tetragonal WMnIr$_{6}$(100) surface (P4/mmm), terminated by MnIr over 2 Ir and, on the other side, terminated by 2 Ir over WIr by r2SCAN → γ$_{avg}$ 2.92 J m⁻², directionally averaged mean tensile surface stress f 2.6 N/m
BaCuMgSe3 (Cmcm) by r2SCAN → Cu quadrupolar coupling magnitude 7.98 MHz, highest-frequency Cu NQR line 4.48 MHz, EFG tensor eigenvalue V$_{zz}$ for Mg -0.15 ×10²¹ V/m², Mg quadrupolar asymmetry parameter η$_{Q}$ 0.10, Mg quadrupolar coupling magnitude 0.714 MHz, highest-frequency Mg NQR line 0.214 MHz
orthorhombic Sr$_{2}$HfO$_{4}$ (Pbam), under biaxial strain of -1.5% in the (001) plane by r2SCAN (remark: without LO-TO splitting) → highest phonon wavenumber at q = 0 (without LO–TO splitting) 658 cm^-1
monoclinic Hf$_{2}$TiS$_{6}$ (C2/m) by r2SCAN+rVV10 shifted to the HSE06 gap → refractive index at 589 nm for light polarized at 21° to a 3.30, index of refraction along b at a wavelength of 589 nm 3.88, principal index of refraction at λ = 589 nm with vibration direction 36° from c 4.11
Hg2ZnSeTe2 (Imm2), -3.6% uniaxial strain along [100] by CAM-B3LYP → volume 30.7 A^3/atom
WMoS4 (Amm2), Ni on W's site by HSE06 → (+/0) CTL above the VBM 0.01 eV, (+/0) CTL below the CBM 1.52 eV, (0/−) CTL above the VBM 0.57 eV, (0/−) CTL below the CBM 0.96 eV, (−/2−) CTL above the VBM 1.11 eV
tetragonal Ac$_{2}$CoN$_{2}$(001) surface (I4/mmm) by PBEsol → surface energy per unit area 1.22 J m⁻²
cubic Cs$_{4}$KMn$_{3}$Br$_{12}$ (Im$\bar{3}$m) by r2SCAN+U+rVV10 → partial DOS of Mn 3d states at E$_{F}$ per eV and Mn atom 0.53, partial DOS of Br 4p states at E$_{F}$ per eV and Br atom 0.39
tetragonal CdZrNi$_{2}$ (P4/mmm) by r2SCAN → volume 15.7 A^3/atom
orthorhombic La$_{7}$GeP$_{5}$ (Cmcm) by r2SCAN+rVV10 → EFG tensor eigenvalue V$_{zz}$ for Ge -6.31 ×10²¹ V/m², Ge quadrupolar asymmetry parameter η$_{Q}$ 0.55, Ge quadrupolar coupling magnitude 29.9 MHz, highest-frequency Ge NQR line 4.86 MHz
S in place of Si at the interface of Y3Si5(0001) on Si(111), 0.65×10¹⁴ per cm² by r2SCAN (remark: an idealized interface; this method failed its lab check) → solute segregation energy ΔE$_{seg}$ referenced to a bulk-like site in Si -2.08 eV, interfacial segregation energy relative to bulk Y$_{3}$Si$_{5}$ 1.12 eV, electron barrier change due to interface doping, Φ$_{Bn}$(doped) − Φ$_{Bn}$(clean) 0.00 eV
hexagonal CaZnGa (P6$_{3}$/mmc) by LDA (VWN) → D(E) averaged from about 0.2 eV below to about 0.2 eV above E$_{F}$ 0.419 states/eV per atom
GaHfF5 (C2/c) by r2SCAN → electron effective mass along c 1.1 m0, electron effective mass perpendicular to the bc plane 9.1 m0, m$_{e}$* along b 11 m0
trigonal Pr$_{2}$O$_{2}$Se (P$\bar{3}$m1), T = 300 K by r2SCAN → median mean free path of heat-carrying phonons 48 nm, median speed of heat-carrying phonons 2.4 km/s, median relaxation time τ of the heat carriers 20 ps
CsLaZn2Br8 (R-3) by r2SCAN+rVV10 → hull distance 49 meV atom⁻¹, atomisation energy per atom 3.27 eV/atom, mass density 4.36 g cm⁻³
fibrous red P (P-1), Ge on P's site, site 2i at 0.29 0.37 0.33 by r2SCAN+rVV10 with HSE06 band edges → zero-phonon line energy E$_{ZPL}$ for capture of an electron by the defect with charge 0 1.25 eV, structural relaxation energy after a defect of charge 0 captures an electron 0.28 eV, mean phonon energy ħω for electron capture at q = 0 24 meV, lower limit on the Huang–Rhys factor for electron capture by a center of charge 0 11.2, classical barrier for electron capture by multiphonon emission at a center of charge 0 0.86 eV, emission maximum assuming radiative electron capture by a center of charge 0 0.97 eV
monoclinic C$_{10}$H$_{14}$O$_{2}$ (P2$_{1}$/c) by r2SCAN+rVV10 → effective mass m$_{n}$* for electrons 19° away from the c axis 1.4 m0, m$_{e}$* along b 2.1 m0, effective mass of conduction electrons along a direction inclined 19° to the reciprocal lattice vector a* 5.1 m0
rhombohedral FeAlO$_{3}$ (R$\bar{3}$) by HSE06 → calculated VBM–CBM gap 3.48 eV
tetragonal CaS$_{2}$ (I4/mcm) by LDA → wavenumber of the lowest-lying optical phonon at the Brillouin zone centre (negative if imaginary) 85.85 cm^-1
cubic Co$_{3}$PtN (Pm$\bar{3}$m), under biaxial strain of -1% in the (001) plane by r2SCAN → wavenumber of the lowest-lying optical phonon at the Brillouin zone centre (negative if imaginary) 123.9 cm^-1
LaNi2Au3 (Imm2) by r2SCAN → reflectivity at 450 nm 44 %, reflectivity at 550 nm 54 %, reflectivity at 633 nm 57 %, reflectivity at 650 nm 57 %
Heusler FeCo2Ge (Fm-3m) by HSE06 → net magnetic moment μ 1.50 μ_B/atom [experiment: saturation moment per atom = 1.43 μB (L2_1)]
rhombohedral YMgO$_{2}$F (R3m) by r2SCAN → mass density 4.21 g cm⁻³, formation energy with respect to competing phases 132 meV atom⁻¹, atomisation energy per atom 6.06 eV/atom
triclinic Ga$_{3}$V$_{8}$Mo$_{4}$S$_{24}$ (P1) by r2SCAN → m$_{e}$* 29.00 m0